Calculated properties

According to HSE06 hybrid DFT, LaBi$_3$Se$_6$ [P2$_1$/m] has a calculated least direct gap of 1.58 eV.
At the r2SCAN meta-GGA level, La2RhIrP2O2 [P-4m2] (remark: metallic, and in good metals electrons carry most of the heat) shows a bulk over shear modulus of 2.20, a longitudinal sound speed of 4.66 km/s, a transverse sound speed of 2.48 km/s, a mean sound speed of 2.77 km/s, a Debye temperature of 318 K and a minimum lattice thermal conductivity of 0.80 W/(m K).